ZnSnS2, 2D sheet
functional: LDA
remark: doubtful
ionization potential (IP): 4.5 eV